Compound  Space group  Functional  Shear modulus μ [GPa]  Young's modulus E [GPa]  ν  Crystal density [g cm⁻³]  Modulus of hydrostatic compression [GPa]  Universal anisotropy factor AU
orthorhombic Ca₃InN₃  Cmcm  r²SCAN  46.7  117  0.25  3.85  77.6  0.07